When RbAg2Cl3 [Immm, no. 71] is calculated with GAM, the volume of the unit cell is 348.3 Å³, the number of formula units Z is 2 and the volume per atom is 29.02 Å³.
When CsLi2Sb [Pmmn, no. 59] is calculated with DFT-HSE06, the cell volume is 254.4 Å³ and the number of atoms in the cell is 8.
When SrCd2Pt [Cmcm, no. 63] is calculated with DFT-PBEsol, the unit cell volume (Z = 4) is 370.9 Å³ and the volume per atom is 23.18 Å³.
When ZrTiSi [I4/mmm, no. 139] is calculated with rev-vdW-DF2, the volume of the conventional unit cell is 210.0 Å³ and the number of atoms in the cell is 12.